Calculated properties

At the r²SCAN level, GeNb$_{3}$S$_{6}$ (P6$_{3}$/mcm, hexagonal) shows a percentage lattice strain Δa/a at 1% volume dilatation of 0.23 and a % change in c per 1% change in cell volume of 0.53.
According to r²SCAN, YCo$_{4}$B$_{4}$ (P4$_{2}$/nmc, tetragonal) has a percentage lattice strain Δa/a at 1% volume dilatation of 0.34 and a % change in c per 1% change in cell volume of 0.32.
At the r²SCAN level, Ga$_{3}$AlO$_{6}$ (P$\bar{1}$, triclinic) shows a percentage lattice strain Δa/a at 1% volume dilatation of 0.31, a percent change in lattice parameter b per 1% change in volume of 0.41 and a % change in c per 1% change in cell volume of 0.28.
According to r²SCAN, La$_{2}$Rh$_{3}$Si$_{5}$ (Ibam, orthorhombic) has a percentage lattice strain Δa/a at 1% volume dilatation of 0.29, a percent change in lattice parameter b per 1% change in volume of 0.28 and a % change in c per 1% change in cell volume of 0.43.
According to r²SCAN, NiIr$_{2}$ (Immm, orthorhombic) has a percentage lattice strain Δa/a at 1% volume dilatation of 0.33, a percent change in lattice parameter b per 1% change in volume of 0.38 and a % change in c per 1% change in cell volume of 0.30.
According to r²SCAN+U, MnSO$_{3}$ (R$\bar{3}$, rhombohedral) has a percentage lattice strain Δa/a at 1% volume dilatation of 0.33 and a % change in c per 1% change in cell volume of 0.33.
At the r²SCAN+rVV10 level, CsBiSiS4 (P21/c) shows a percentage lattice strain Δa/a at 1% volume dilatation of 0.20, a percent change in lattice parameter b per 1% change in volume of 0.43 and a % change in c per 1% change in cell volume of 0.27.
At the r²SCAN level, HfVSi (P4/nmm, tetragonal) shows a percentage lattice strain Δa/a at 1% volume dilatation of 0.35 and a % change in c per 1% change in cell volume of 0.30.
At the r²SCAN level, m-LaVO$_{4}$ shows a percentage lattice strain Δa/a at 1% volume dilatation of 0.27, a percent change in lattice parameter b per 1% change in volume of 0.33 and a % change in c per 1% change in cell volume of 0.30.
At the r²SCAN level, Al$_{5}$C$_{3}$N (P6$_{3}$/mmc, hexagonal) shows a percentage lattice strain Δa/a at 1% volume dilatation of 0.31 and a % change in c per 1% change in cell volume of 0.38.
According to r²SCAN+rVV10, GeSiS3 (P21/c) has a percentage lattice strain Δa/a at 1% volume dilatation of 0.39, a percent change in lattice parameter b per 1% change in volume of 0.53 and a % change in c per 1% change in cell volume of 0.10.
According to r²SCAN+rVV10, 2H-WSe$_{2}$ (P6$_{3}$/mmc, hexagonal) has a percentage lattice strain Δa/a at 1% volume dilatation of 0.12 and a % change in c per 1% change in cell volume of 0.76.